r²SCAN+rVV10 predicts that Pnma Pt2Ge3(100) on I4/mmm MoSi2(101) has a work per unit area to separate the interface into two free surfaces of 2.50 J/m^2, a shortest distance across the interface of 2.31 Å and a contact potential V$_{c}$ of -0.489 eV. r²SCAN+rVV10 gives P42/mnm MgF2(110) on P42/mnm TiO2(110) a work per unit area to separate the interface into two free surfaces of 1.75 J/m^2, a shortest distance across the interface of 2.04 Å and an interfacial dipole shift of 0.503 eV. r²SCAN+rVV10 gives cubic K(110) grown on tetragonal TiAl$_{3}$(112) a work per unit area to separate the interface into two free surfaces of 0.796 J/m^2, a shortest distance across the interface of 3.21 Å and a contact potential V$_{c}$ of -1.85 eV. r²SCAN+rVV10 predicts that monoclinic Ta$_{2}$Se$_{3}$(10$\bar{1}$) grown on monoclinic HfO$_{2}$(10$\bar{1}$) (remark: this method failed a lab check: work of separation) has a work per unit area to separate the interface into two free surfaces of 0.596 J/m^2. r²SCAN+rVV10 gives cubic AuZn(110) grown on tetragonal InGaP$_{2}$(100) [zincblende (110)], lattice match 2 (remark: this method failed a lab check: work of separation) a work per unit area to separate the interface into two free surfaces of 1.48 J/m^2. r²SCAN+rVV10 predicts that hexagonal YSi$_{2}$(10$\bar{1}$0) grown on orthorhombic SrHfO$_{3}$(010) (remark: this method failed a lab check: work of separation) has a work per unit area to separate the interface into two free surfaces of 1.25 J/m^2. r²SCAN+rVV10 predicts that cubic SnTe(110) grown on cubic SrTiO$_{3}$(110) has a work per unit area to separate the interface into two free surfaces of 0.460 J/m^2, a shortest distance across the interface of 2.21 Å and an interfacial dipole shift of 0.534 eV. r²SCAN+rVV10 gives Pmmn Ag3Sn(001) on Pbam PbZrO3(011) (remark: this method failed a lab check: work of separation) a work per unit area to separate the interface into two free surfaces of 0.598 J/m^2. r²SCAN+rVV10 predicts that P63/mmc Dy(10-10) on Cmcm InVO4(011) (remark: this method failed a lab check: work of separation) has a work per unit area to separate the interface into two free surfaces of 4.09 J/m^2. r²SCAN+rVV10 gives R32 Ni3S2(10-11) on Fm-3m Cu(111), fit 2 a work per unit area to separate the interface into two free surfaces of 1.93 J/m^2, a shortest distance across the interface of 2.25 Å and a contact potential V$_{c}$ of -0.246 eV. r²SCAN+rVV10 gives the NaCl(001)/Sn(100) interface (remark: this method failed a lab check: a work of adhesion's change between two substrates) a reversible work per unit area to separate the interface into two free surfaces of 0.260 J/m^2, a W$_{ad}$ (capped at 2γ_metal) of 0.256 J/m^2 and a wetting angle of 125 degrees. r²SCAN+rVV10 gives trigonal HfTe$_{2}$(0001) grown on cubic ThRh$_{3}$(111) a work per unit area to separate the interface into two free surfaces of 1.46 J/m^2, a shortest distance across the interface of 2.67 Å and a contact potential V$_{c}$ of 0.839 eV.